DFT results

crystal  symmetry  theory  result
Cs2S3Se2Sn2  P-43m, cubic  DFT-r2SCAN  unit cell volume 769.3 Å³; number of atoms in the cell 18
BaCo2O4  Ima2, orthorhombic  r2SCAN+U  conventional cell volume (28 atoms) 426.4 Å³; volume per atom 15.23 Å³
MgZrPdAg  F-43m  DFT-PBEsol  conventional cell volume 283.6 Å³; number of atoms in the cell 16
AlCaPdSi2  I-4m2, tetragonal  DFT (LDA)  volume of the unit cell 168.1 Å³; number of atoms in the cell 10
KNbO6Te  Ima2, orthorhombic  DFT-r2SCAN  cell volume V 547.6 Å³; number of atoms in the cell 36
Ba2IrS6  Fm-3m  MS-PBEl  unit-cell volume 830.1 Å³; number of formula units Z 4; volume per atom 23.06 Å³
BLiMgN2  I-4m2, tetragonal  SevenNet-0 (machine-learned potential)  unit cell volume (10 atoms) 129.2 Å³
MnFe14Co  Cmmm  PET-OMat-S (machine-learned potential)  unit cell volume 364.4 Å³; number of atoms in the cell 32; volume per atom 11.39 Å³
NbTa2W3  P-3m1, trigonal  SCAN+rVV10  unit cell volume (6 atoms) 98.40 Å³
Be2Si2AsP3  C2  DFT-r2SCAN  cell volume (16 atoms) 275.5 Å³; volume per atom 17.22 Å³
V3Co4Zn  R-3m  r2SCAN+rVV10  cell volume (hexagonal axes) 279.9 Å³; number of formula units Z 3; volume per atom 11.66 Å³
CuI  Cmme, orthorhombic  rVV10  volume of the unit cell 246.3 Å³; number of atoms in the cell 8; volume per atom 30.79 Å³